First-principles data

Calculations on VCo3 (#194) with RPBE yield a spin contribution to the V magnetic moment of 0.79 μ_B and a spin contribution to the Co magnetic moment of 1.00 μ_B.

Calculations on V2CAs (P63/mmc) with HSE06+D3 yield a spin contribution to the V magnetic moment of 0.00 μ_B.